1. Ni2PdPtGe2 [P4mm, No. 99]: r²SCAN elastic constant (C11) 238 GPa, elastic constant (C12) 164 GPa, elastic constant (C13) 150 GPa, elastic constant (C33) 328 GPa, elastic constant (C44) 43.8 GPa, elastic constant (C66) 75.5 GPa
2. Sc4Rh2CuIn [R-3m, No. 166]: r²SCAN absorption of a small sphere in water (400 to 700 nm) 19 μm²/μm³, absorption of a small sphere in water (700 to 1350 nm) 9.4 μm²/μm³
3. Cr2Co3Ir3 [Amm2, No. 38]: r²SCAN plasma frequency 3.62 eV, rms Fermi velocity 2.66 ×10⁵ m/s, resistivity times mean free path 12.0 ×10⁻¹⁶ Ω m², lowest plasma frequency 3.44 eV, highest plasma frequency 3.75 eV, resistivity times mean free path along best axis 11.5 ×10⁻¹⁶ Ω m²
4. alpha-GeSe: PET-MAD (a learned potential that was trained on r²SCAN), at its own relaxed structure and not DFT's energy of formation -0.19 eV per atom [experiment: formation enthalpy -50.3 kJ/mol (298.15 K)]
5. NaMn2FeO6 [Pnma, No. 62]: PBE0 volume 10.0 Å³ per atom
6. SrCaW2O8 [I-4]: HSE calculated band gap 5.86 eV
7. SrPt2Al [R-3m, No. 166]: r²SCAN resistivity times mean free path, ρλ (in the basal plane) 12.16 10⁻¹⁶ Ω m², resistivity times mean free path, ρλ (along c) 35.73 10⁻¹⁶ Ω m²
8. Mg4Ir2Au [I4/mmm]: r²SCAN electrons per atom (filled shells, Ir 5d) 8.7, band centre from the Fermi level (filled shells, Ir 5d) -2.15 eV, electrons per atom (filled shells, Au 5d) 9.8, band centre from the Fermi level (filled shells, Au 5d) -5.60 eV